Calculated properties

crystal  space group  functional  density of electronic states at εF [per eV per atom]
MgHf2Pd9  P4/mmm  r2SCAN  0.41
Pd6Sn2Sb  P-62m  r2SCAN  0.22
Ba2Pt3AgZn4  P-4m2  r2SCAN  0.36
HfNb2B6  P6/mmm  r2SCAN  0.25